DFT results

## zincblende gallium arsenide, -1.2% uniaxial strain along [110]
DFT-PBEsol results
lowest zone-center optical phonon frequency (negative if imaginary): 264.0 cm⁻¹

## CeNiBe (P$\bar{6}$2m)
DFT (r2SCAN) results
line resistivity at 8 nm linewidth and 300 K (square cross-section, r2SCAN): 54.5 μΩ cm

## orthorhombic yttrium orthoaluminate
DFT-PBE results
B$_{0}$: 190 GPa
observed: bulk modulus 200.4 GPa

## zincblende boron phosphide (F$\bar{4}$3m)
DFT-PBE results
electron band mass: 0.31 m_e
observed: electron mass 0.67 m_e (zincblende, 300 K)

## Ga2InN3 (P3m1)
PBE+SOC results
average volume per atom: 13 Å3/atom

## Li$_{2}$TaNbSe$_{4}$ (P$\bar{6}$m2)
r2SCAN+rVV10 results
volumetric mass density: 6.98 g cm⁻³
decomposition energy ΔE$_{d}$ (compound minus competing phases): 41 meV/atom
cohesive energy (E$_{coh}$): 4.81 eV atom⁻¹

## LuHg2 (P6/mmm)
DFT (r2SCAN) results
average volume per atom: 23 Å3/atom

## GdHg$_{2}$Tl (Fm$\bar{3}$m)
DFT (r2SCAN) results
enthalpy of formation: -0.3 eV atom⁻¹

## NbRhSn half-Heusler
r2SCAN+rVV10 results
calculated band gap: 0.9 eV

## β-HgS (F-43m)
DFT-PBEsol results
remark: doubtful
linear CTE α$_{avg}$ (300 K): 2.223 ppm/°C
observed: linear thermal expansion coefficient 7.7 10⁻⁶/K (zincblende, 300 K)

## Co$_{3}$Cu$_{3}$Sn$_{2}$ (R3m)
PET-OMat-S (machine-learned potential) results
lowest zone-center optical phonon frequency (negative if imaginary): 30.61 cm⁻¹

## TaHfC2 (R-3m), on the lattice of TaNbC2
DFT-PBEsol results
density of states N(E) averaged over approximately E$_{F}$ ± 0.2 eV: 0.262 states/eV per atom
average band velocity magnitude at E$_{F}$: 7.726 10⁵ m/s

## ZrPtGe (F$\bar{4}$3m)
DFT-PBEsol results
calculated lowest direct bandgap: 1.871 eV

## NaAlSi (P4/nmm)
DFT (LDA) results
enthalpy of formation: -0.1 eV atom⁻¹

## SrCo$_{2}$TeO$_{6}$ (P$\bar{3}$1c)
r2SCAN+U results
enthalpy of formation: -1.8 eV atom⁻¹

## NbV$_{2}$O$_{6}$ (P4$_{2}$/mnm), transition: Curie
r2SCAN linear response, Monte Carlo results
T$_{C}$ (linear response): 370 K